crystal & symmetry & method & remark & result & experimental value \\
\hline
tetragonal gold(I) iodide & #138 & r2SCAN+rVV10 & - & monolayer electron affinity 3.01 eV; monolayer thickness between outermost atomic centers 4.38 Å; bulk interlayer spacing 7.07 Å; min. interlayer contact length 4.07 Å & - \\
orthorhombic Y$_2$Ga & #62 & r²SCAN & - & volume magnetization μ$_{0M}$ 0.15 T; spin polarization at the Fermi level 89 % & - \\
orthorhombic In$_4$NAs$_3$ & #25 & PET-OMat-S (machine-learned potential) & - & frequency of the lowest Γ-point optical mode (negative values denote imaginary frequencies) 42.42 cm-1 & - \\
tetragonal Ca$_2$Pt$_2$Pd$_2$P$_3$ & #119 & PET-MAD-S 1.6 (machine-learned potential) & - & bulk elastic modulus 117 GPa & - \\
HfPbO4 & Cmmm & PBEsol & - & calculated minimum vertical band gap 0.890 eV & - \\
trigonal NiCuAs$_2$ & #164 & r²SCAN & - & V$_{zz}$(Ni) -0.75 ×10²¹ V/m²; η$_Q$(Ni) 0.00; abs(C$_Q$) for Ni 2.93 MHz; highest Ni NQR frequency 1.47 MHz; V$_{zz}$(Cu) -3.44 ×10²¹ V/m²; η$_Q$(Cu) 0.00 & - \\
Y2PdAg & Fm-3m & HSEsol & - & calculated energy band gap 0.00 eV & - \\
orthorhombic BaDy$_2$S$_4$ & #62 & r2SCAN+rVV10 & 4f levels left out & energy above the convex hull 0.0 meV/atom; ρ$_{calc}$ 5.52 g/cc & density 5.48 g/cm³ (CaFe2O4 type, X-ray density) \\
orthorhombic NbVMo$_2$ & #51 & r²SCAN & - & V$_{zz}$(Nb) -1.18 ×10²¹ V/m²; η$_Q$(Nb) 0.19; abs(C$_Q$) for Nb 9.10 MHz; highest Nb NQR frequency 1.51 MHz & - \\
hexagonal YbAuIn & #189 & r²SCAN & - & bulk elastic modulus 74 GPa & - \\
cubic Ru$_2$CrSn & #225 & r²SCAN & - & Pugh's ductility index (B/G) 1.72; longitudinal wave speed c$_L$ 6.12 km s⁻¹; v$_t$ 3.51 km s⁻¹; mean sound speed 3.90 km s⁻¹; characteristic Debye temperature Θ 472 K; theoretical minimum κ$_L$ 1.2 W/mK & - \\
orthorhombic RuInSn$_2$ & #63 & r²SCAN & - & wavelength of the dip in reflectivity 650 nm; dip reflectance 49 % & - \\